Formula  Symmetry  Functional  Isochoric heat capacity (50 K) [J/(mol K)]  Isochoric heat capacity (100 K) [J/(mol K)]  Isochoric heat capacity (200 K) [J/(mol K)]  Isochoric heat capacity (298 K) [J/(mol K)]  Isochoric heat capacity (600 K) [J/(mol K)]  Isochoric heat capacity (1000 K) [J/(mol K)]  expt.
hexagonal sodium tricyanomelaminate trihydrate (C<sub>6</sub>H<sub>6</sub>N<sub>9</sub>Na<sub>3</sub>O<sub>3</sub>)  P-62c  r2SCAN+rVV10  68  170  292  364  494  570  -
trigonal SrCa<sub>2</sub>P<sub>2</sub>  P-3m1  r2SCAN+rVV10  32.0  74.5  107.0  116.0  122.5  124.0  -
uklonskovite (NaMg(SO<sub>4</sub>)F·2H<sub>2</sub>O)  -  DFT (r2SCAN)  34  88  160  204  269  301  -
orthorhombic BaCu<sub>2</sub>CoSe<sub>4</sub>  Ama2  DFT (r2SCAN)  82.4  144.0  181.6  191.2  197.6  198.4  -
rocksalt sodium fluoride (NaF)  Fm-3m  DFT (r2SCAN)  5.4  22.0  39.4  44.6  48.6  49.4  heat capacity 45.6 J/(mol K) (291 K)
monoclinic Na<sub>2</sub>AgF<sub>4</sub>  P2<sub>1</sub>/c  DFT (r2SCAN)  34.3  86.1  137.9  156.1  169.4  172.9  -
tetragonal AgIn<sub>2</sub>AsSe<sub>2</sub>  I-4m2  r2SCAN+rVV10  64.8  109.2  136.8  143.4  148.2  148.8  -
trigonal KLiTiF<sub>6</sub>  P312  DFT (r2SCAN)  45.9  97.2  157.5  186.3  213.3  220.5  -